DFT results

| formula | space group | case | theory | remark | result |
|---|---|---|---|---|---|
| MgGeTeO6 | P-31c | self-trapped electron | r²SCAN | - | self-trapping energy 0.22 eV; energy level below the conduction band minimum 1.67 eV; lattice distortion energy 1.45 eV; hopping activation energy E_a 0.22 eV |
| AgAuCl4 | C2/c | self-trapped hole | r2SCAN+rVV10 | - | self-trapping energy 0.12 eV; trap level above the valence band edge 0.49 eV; lattice distortion energy 0.37 eV; hopping activation energy E_a 0.08 eV |
| α-GaGeTe | - | hole self-trapping | r2SCAN+rVV10 | no self-trapped carrier was found | self-trapping energy 0.00 eV |
| monoclinic CaS₃O₁₀ | No. 14 | hole self-trapping | r²SCAN | - | self-trapping energy 1.12 eV; trap level above the valence band edge 2.64 eV; lattice distortion energy 1.52 eV |